When As5Ga4In3N2 (R3m, #160) is calculated with r2SCAN, the cell volume V (hexagonal axes) is 904.2 Å³ and the number of atoms in the cell is 42.
We ran PET-OMat-S (machine-learned potential) on Si4TaTi (Amm2, #38) and found that its conventional cell volume (12 atoms) is 176.3 Å³.
When Pb5Zr2Ti3O15 (Cmm2) is calculated with r2SCAN, the unit cell volume is 681.5 Å³ and the number of atoms in the cell is 50.
When CdMgPtSb (F-43m) is calculated with LDA, the unit cell volume is 303.3 Å³, the number of formula units Z is 4 and the volume per atom is 18.96 Å³.
We ran SG4 on Co4CuSc5 (P4/mmm, #123) and found that its cell volume is 150.4 Å³, its number of formula units Z is 1 and its volume per atom is 15.04 Å³.
When CdCu2SiTe4 (C2, #5) is calculated with PBEsol, the unit cell volume (Z = 2) is 438.9 Å³.
When IrO8W3 (Immm, #71) is calculated with TM, the conventional cell volume (24 atoms) is 270.8 Å³.
When AgAlMg (Imma, #74) is calculated with r2SCAN, the cell volume (12 atoms) is 216.6 Å³ and the volume per atom is 18.05 Å³.